Calculated properties

| Formula | Space group | System | Method | Electronic heat capacity coefficient γ [mJ/(mol K²)] | lab value |
|---|---|---|---|---|---|
| monoclinic FeNi$_{2}$S$_{4}$ | C2/m | using the FeV$_{2}$S$_{4}$ cell parameters | PBEsol+DMFT | 22.491 | - |
| hexagonal Sc$_{3}$CoIn | P6$_{3}$/mmc | under uniaxial strain of -0.8% in the [1$\bar{1}$00] direction | PBEsol+DMFT | 13.490 | - |
| orthorhombic RuGe$_{2}$ | Pnnm | - | PBEsol+DMFT | 0.315 | - |
| rhombohedral Ti$_{2}$Co$_{3}$Ir$_{3}$ | R$\bar{3}$m | SL with (m, n) = (2, 2) | PBEsol+DMFT | 38.296 | - |
| orthorhombic MnFeNi | Imm2 | - | PBEsol+DMFT | 28.497 | - |
| Li2MoTe4 | I-42m | at 4 GPa | PBEsol+DMFT | 0.616 | - |
| TiSi2 | Cmcm | on the lattice of ZrSi2 | PBEsol+DMFT | 2.799 | unstrained TiSi2 (face-centred orthorhombic, Fddd): Sommerfeld coefficient 3.36 mJ/(mol K²) (single crystal, low-temperature heat capacity) |
| hexagonal Co$_{3}$Ni$_{3}$Cu | P6$_{3}$/m | - | PBEsol+DMFT | 159.81 | - |
| Fe2B | I4/mcm | at 4.5 GPa | PBEsol+DMFT | 33.69 | Fe2B (I4/mcm) at ambient pressure: Sommerfeld coefficient 10.641 mJ/(mol K²) |
| BaNi2SbAs | I4mm | - | PBEsol+DMFT | 9.575 | - |
| hexagonal Ti$_{2}$Te | P6$_{3}$/mmc | - | PBEsol+DMFT | 5.751 | - |
| orthorhombic Zr$_{3}$NiGe$_{2}$Si$_{2}$ | Pmm2 | - | PBEsol+DMFT | 6.680 | - |
| hexagonal Ti$_{3}$PdPt$_{2}$In$_{3}$ | P$\bar{6}$ | - | PBEsol+DMFT | 28.584 | - |
| tetragonal ordered Y$_{2}$Hf$_{0.5}$Ti$_{0.5}$IrSi$_{2}$ | I$\bar{4}$2m | - | PBEsol+DMFT | 20.088 | - |
| hexagonal RhCo$_{6}$Pt | P$\bar{6}$m2 | - | PBEsol+DMFT | 131.36 | - |
| tetragonal BaVNiP$_{2}$ | I$\bar{4}$m2 | under biaxial strain of +0.8% in the (110) plane | PBEsol+DMFT | 29.135 | - |
| monoclinic MoPt$_{2}$Se$_{4}$Te$_{2}$ | Cm | - | PBEsol+DMFT | 22.023 | - |
| tetragonal Ba$_{2}$CuBr$_{6}$ | I4/mmm | - | PBEsol+DMFT | 6.507 | - |
| cubic V$_{6}$GaSb | Pm$\bar{3}$ | using the V$_{6}$SnSb cell parameters | PBEsol+DMFT | 46.704 | - |
| Cu2CoS3 | Pmmn | - | PBEsol+DMFT | 6.954 | - |
| tetragonal Y$_{5}$NiSe$_{4}$ | I4/m | - | PBEsol+DMFT | 16.95 | - |
| orthorhombic ScNiGa$_{2}$(001) | Cmcm | thickness t = 6.4 Å | PBEsol+DMFT | 7.652 | - |
| orthorhombic TaPd$_{2}$ | Cmcm | - | PBEsol+DMFT | 3.834 | - |
| cubic TiNb$_{2}$V | F$\bar{4}$3m | - | PBEsol+DMFT | 28.384 | - |
| rhombohedral Mn$_{12}$Si$_{5}$ | R32 | - | PBEsol+DMFT | 253.0 | - |
| orthorhombic Co$_{4}$PdNi | Amm2 | - | PBEsol+DMFT | 103.86 | - |
| tetragonal SrTiSb | I4/mmm | - | PBEsol+DMFT | 13.761 | - |
| tetragonal LaMo$_{2}$C$_{2}$ | I4/mmm | - | PBEsol+DMFT | 7.675 | - |
| tetragonal NiPdZn$_{2}$As$_{2}$ | P$\bar{4}$m2 | under uniaxial strain of +0.75% in the [100] direction | PBEsol+DMFT | 5.370 | - |
| CaMn2N3 | Cmcm | - | PBEsol+DMFT | 16.482 | - |
| cubic Nb$_{3}$Co | Pm$\bar{3}$n | - | PBEsol+DMFT | 9.804 | - |
| monoclinic CoNi$_{2}$ | C2/m | under uniaxial strain of -3% in the [010] direction | PBEsol+DMFT | 57.63 | - |